Computed values

| compound | space group | functional | result |
|---|---|---|---|
| Ge2TeSe | Pm | r2SCAN+rVV10 | density of states at the Fermi level with spin-orbit coupling 0.004 per eV per atom |
| tetragonal Ag4Se5U | I4/m, no. 87 | r²SCAN | density of states at the Fermi level with spin-orbit coupling 0.32 per eV per atom |
| tetragonal Nb4Ta3W | P4/mmm, no. 123 | r²SCAN | density of states at the Fermi level with spin-orbit coupling 1.19 per eV per atom; spin-orbit-corrected cohesive energy E_coh 6.94 eV/atom |
| hexagonal Sb4Y5 | P63/mcm, no. 193 | r2SCAN+rVV10 | density of states at the Fermi level with spin-orbit coupling 0.70 per eV per atom |
| CaIrGa3 | I4mm | r²SCAN | density of states at the Fermi level with spin-orbit coupling 0.46 per eV per atom |
| rhombohedral Ag3Bi3InS8 | R-3m, no. 166 | r²SCAN | density of states at the Fermi level with spin-orbit coupling 0.27 per eV per atom |
| cubic MnPtRhTi | F-43m, no. 216 | r²SCAN | density of states at the Fermi level with spin-orbit coupling 0.73 per eV per atom; spin-orbit-corrected cohesive energy E_coh 5.33 eV/atom |
| orthorhombic Te3TiZr | Cmc21, no. 36 | r2SCAN+rVV10 | density of states at the Fermi level with spin-orbit coupling 0.18 per eV per atom |